First-principles data

Q: What does r²SCAN+SOC give for hole carriers in Sb$_2$OSe$_2$ [C2/m, no. 12] (remark: The undoped crystal's own electrons and holes change the coefficient by 10 μV/K or more up to 10¹⁹ per cm³ at 900 K, and the second set's often at heavier doping and lower temperature too. Those values, of which some even have their sign reversed, hang on the gap, and on giving electrons and holes the same relaxation time. r2SCAN usually makes a gap too narrow. HSE06 gives these bands a gap of 1.35 eV)?
A: The peak relaxation-time-normalized power factor at 300 K is 24 ×10¹⁰ W/(m K² s), the peak relaxation-time-normalized power factor at 600 K is 31 ×10¹⁰ W/(m K² s) and the peak relaxation-time-normalized power factor at 900 K is 35 ×10¹⁰ W/(m K² s).

Task: estimate the HSE06 result for ZnTlAs$_3$O$_6$ [R3, no. 146].
Answer: lowest zone-center optical phonon frequency (negative if imaginary) 33.71 cm^-1

Task: estimate the r²SCAN+rVV10 result for tetragonal Ta$_5$Si$_3$(211) deposited on monoclinic Bi$_2$O$_3$(11-1).
Answer: shortest nearest-neighbor distance across the interface 1.87 angstrom and potential step due to the interface dipole 0.832 eV

Task: estimate the r²SCAN result for the Rh3NdC(110) surface [Pm-3m] (terminated by half a plane of Rh over NdRhC).
Answer: outward relaxation of surface Rh atoms relative to the slab center -0.25 angstrom

Task: estimate the r²SCAN result for Y$_2$Pd$_4$InAl [P-3m1, no. 164].
Answer: mean Y Bader volume 15.2 Å3, mean Pd Bader volume 23.5 Å3, mean In Bader volume 19.7 Å3 and mean Al Bader volume 11.9 Å3

Q: What does r²SCAN give for barium manganese arsenide [I4/mmm, no. 139]?
A: The separation of the two highest valence bands in the VBM spin channel is 0.09 eV.

Task: estimate the r²SCAN+rVV10 result for CsTlGeSe$_2$S [P-1, no. 2].
Answer: d$_{NN}$(Ge–S) 2.29 angstrom, d$_{NN}$(Ge–Se) 2.30 angstrom, d$_{NN}$(Tl–Se) 3.03 angstrom and d$_{NN}$(Cs–Se) 3.58 angstrom

Q: What does r²SCAN+D4 give for Sc3Bi2I2 [R-3m]?
A: The interlayer sliding barrier is 0.92 meV/Å² and the interlayer slip barrier (harder-to-shear interface if there are two) is 0.92 meV/Å².